- CrO2(100)/SrAg5(10-10) stack: r2SCAN+rVV10 work of separation 2.76 J/m², shortest distance across 2.32 Å, contact potential 3.49 eV
- LaRu2(110)/HfGeTe4(010) stack: r2SCAN+rVV10 (remark: this method failed a lab check: work of separation) work of separation 1.57 J/m²
- PtSe2(0001)/Na3PaF8(112) stack: r2SCAN+rVV10 (remark: this method failed a lab check: work of separation) work of separation 0.20 J/m²
- NaErS2(10-14)/AgCuS(010) stack: r2SCAN+rVV10 work of separation 0.49 J/m², shortest distance across 2.80 Å, interface dipole 0.27 eV
- Immm Rb2PtS2(011) on P21/m ZrS3(001): r2SCAN+rVV10 work of separation 0.393 J/m², shortest distance across 3.28 Å, interface dipole -2.06 eV
- TaN-terminated ε-TaN-type TaN(0001)–TiN(001) interface: r2SCAN+rVV10 work of separation 2.09 J/m², work of adhesion (at most twice the metal's surface energy) 2.09 J/m², contact angle 80 degrees, spacing 2.09 Å
- YPd3(111)/SiO2(101) (I-42d) stack: r2SCAN+rVV10 (remark: this method failed a lab check: work of separation) work of separation 1.24 J/m²
- TaTe4(100)/SiC2N4(100) stack: r2SCAN+rVV10 (remark: this method failed a lab check: work of separation) work of separation 0.530 J/m²
- NdMg2(100)/Ta5B6(111) stack: r2SCAN+rVV10 work of separation 2.72 J/m², shortest distance across 2.39 Å, contact potential -1.38 eV
- NbGa3(001)/Be2C(111) stack: r2SCAN+rVV10 (remark: this method failed a lab check: work of separation) work of separation 1.63 J/m²
- cubic GeTe(110)/InNbO4(110) stack: r2SCAN+rVV10 work of separation 0.75 J/m², shortest distance across 1.84 Å, interface dipole 0.47 eV
- NdTe(100)/Nb2GaC(0001) stack: r2SCAN+rVV10 work of separation 2.25 J/m², shortest distance across 2.83 Å, contact potential -1.79 eV
- BaNbO3(110)/V3B2(201) stack: r2SCAN+rVV10 work of separation 2.68 J/m², shortest distance across 1.90 Å, contact potential -1.59 eV
- MgAl2O4(110)/Ge(110) stack: r2SCAN+rVV10 work of separation 1.10 J/m², shortest distance across 1.94 Å, interface dipole -1.36 eV
- I4122 CdAs2(100) on Pmc21 ScAlN2(010) [wurtzite (10-10)], fit 2: r2SCAN+rVV10 work of separation 1.20 J/m², shortest distance across 2.17 Å, interface dipole 1.46 eV
- Pm-3n Nb3Sn(111) on R-3m As(0001): r2SCAN+rVV10 work of separation 2.75 J/m², shortest distance across 2.58 Å, contact potential -0.68 eV